DFT results

When zhangpeishanite (BaFCl) is calculated with PET-OMAD-S (machine-learned potential), the minimum optical phonon frequency ω_min at the Γ point (imaginary modes negative) is 77.34 cm-1, the average linear CTE at 300 K is 23.18 ppm/°C, the linear thermal expansivity normal to the c-axis at 300 K is 25.25 ppm/°C, the CTE ∥ c at 300 K is 19.06 ppm/°C, the Grüneisen coefficient at a temperature of 300 K is 1.792 and the Cp (300 K) is 73.77 J/(mol K).
When Nb3Te4 in P6_3/m (element: Te) is calculated with r2SCAN+rVV10, harmonic, at constant volume, the harmonic phonon specific heat C_ph at 298 K using the r2SCAN functional is 166.6 J/(mol K).
We ran PET-OMAD-S (machine-learned potential) on NaLi5Sb2 in P3m1 and found that its average linear CTE at 300 K is 24.89 ppm/°C, its linear thermal expansivity normal to the c-axis at 300 K is 23.54 ppm/°C, its CTE ∥ c at 300 K is 27.58 ppm/°C, its Grüneisen coefficient at a temperature of 300 K is 1.067, its Cp (300 K) is 184.24 J/(mol K) and its absolute entropy at 298.15 K is 239.84 J/(mol K).
When LiAlSi3O8 in Pc (element: Li) is calculated with a learned potential, harmonic, at constant volume, on a structure that the potential relaxed and DFT didn't, the MLIP harmonic C_V(298 K) is 199 J/(mol K).
When Li2CdCl4 in P21/m is calculated with a learned potential, harmonic, at constant volume, on a structure that the potential relaxed and DFT didn't, the MLIP harmonic C_V(298 K) is 161.7 J/(mol K).
We ran PBEsol, harmonic, at constant volume on PbSbO2I in I4mm and found that its constant-volume heat capacity at 298 K (PBEsol, harmonic approximation) is 114.0 J/(mol K).
We ran PBEsol on AlB2-type TiB2 and found that its average linear CTE at 300 K is 4.640 ppm/°C, its Grüneisen coefficient at a temperature of 300 K is 1.278, its Cp (300 K) is 43.65 J/(mol K) and its absolute entropy at 298.15 K is 26.868 J/(mol K). Measurements on TiB2 (P6/mmm) find a linear thermal expansion coefficient of 7.8 10⁻⁶/K, a heat capacity of 43.8 J/(mol K) and a standard entropy of 28.5 J/(mol K) (hexagonal, 298 K).
We ran r2SCAN+U, quasi-harmonic to first order, at constant pressure, with the electrons' part, if any on perovskite KNiF3 in Pm-3m and found that its C_p(300 K) from r2SCAN+U is 112.0 J/(mol K). Measurements on it find a heat capacity of 114.2 J/(mol K) (cubic perovskite, 298 K).
When YLuCo6B4 in P6/mmm is calculated with PBEsol, the average linear CTE at 300 K is 7.501 ppm/°C, the Grüneisen coefficient at a temperature of 300 K is 1.554, the Cp (300 K) is 253.1 J/(mol K) and the absolute entropy at 298.15 K is 269.8 J/(mol K).
When marcasite-type FeSe2 is calculated with PBEsol, the minimum optical phonon frequency ω_min at the Γ point (imaginary modes negative) is 149.4 cm-1, the average linear CTE at 300 K is 8.513 ppm/°C, the Grüneisen coefficient at a temperature of 300 K is 1.513, the Cp (300 K) is 68.25 J/(mol K) and the absolute entropy at 298.15 K is 76.59 J/(mol K). When it is measured, the heat capacity is 72.96 J/(mol K) (marcasite, 298.68 K) and the standard entropy is 86.82 J/(mol K) (298 K).
We ran PBEsol, quasi-harmonic to first order, at constant pressure on MgTi3N4 in R-3m and found that its isobaric heat capacity C_p at 300 K (PBEsol) is 150.4 J/(mol K).
We ran PBEsol on A15 Mo3Si in Pm-3n and found that its minimum optical phonon frequency ω_min at the Γ point (imaginary modes negative) is 146.2 cm-1, its average linear CTE at 300 K is 5.766 ppm/°C, its Grüneisen coefficient at a temperature of 300 K is 1.778, its Cp (300 K) is 91.56 J/(mol K) and its absolute entropy at 298.15 K is 100.80 J/(mol K). In the lab, Mo3Si (Pm-3n) shows a linear thermal expansion coefficient of 6.98 10⁻⁶/K (A15, 298 to 1273 K), a heat capacity of 93.1 J/(mol K) (single crystal, 298 K) and a standard entropy of 106.5 J/(mol K) (298 K).